Calculated properties

With MACE-MPA-0 (machine-learned potential), we obtain for TaCoPt₂Al₄ (space group P4/mmm) a unit-cell volume of 116.0 Å³ and a number of atoms in the cell of 8. Calculations on CsLuHf$_{2}$O$_{6}$ (space group P-3m1) with r2SCAN+rVV10 yield a unit cell volume (Z = 1) of 136.3 Å³. With PBE+D3(BJ), we obtain for SnSSe (space group P3m1) a unit cell volume of 216.2 Å³ and a number of atoms in the cell of 9. Calculations on Ta$_{3}$Mn (space group P4/mmm) with r2SCAN+rVV10 yield a cell volume (4 atoms) of 64.06 Å³.